With r2SCAN meta-GGA, we obtain for Fe<sub>2</sub>CuS<sub>3</sub> (Pnma) a volume of the conventional unit cell (Z = 4) of 366.0 Å³.